Simulation summary

With r2SCAN+rVV10, we obtain for hexagonal Na3Ca3AlSb4 (P63mc, #186) a Na RMS displacement per axis at 298 K of 0.179 Å, a Ca RMS displacement per axis at 298 K of 0.123 Å, an Al RMS displacement per axis at 298 K of 0.108 Å and a Sb RMS displacement per axis at 298 K of 0.113 Å. Calculations on CsBiF6 (R-3) with r²SCAN yield a Cs RMS displacement per axis at 298 K of 0.176 Å, a Bi RMS displacement per axis at 298 K of 0.157 Å and a F RMS displacement per axis at 298 K of 0.211 Å.